Task: estimate the r²SCAN result for the scandium tantalum cobalt silicide ScTaCoSi2 in C2/m, No. 12 (at p = 2 GPa).
Answer: maximum first-shell bond length around cobalt 2.293 Å and volume change -1.095 %